Computed values

Ta2Se3S, nanosheet by PBE (remark: doubtful: it includes the strain energy of another functional's geometry) → energy of mixing from TaS2 and TaSe2 as such sheets -4.345 meV/atom